Simulation summary

Crystal; Symmetry; Theory; Valence spin splitting [meV]; Valence spin splitting coefficient α [eV Å]; Conduction spin splitting [meV]; Conduction spin splitting coefficient α [eV Å]
BaCaGeO4; P21/m; r2SCAN + SOC; 0.00; 0.00; 0.00; 0.00
CsAcSnS4; P21/m; r2SCAN + SOC; 0.00; 0.00; 0.00; 0.00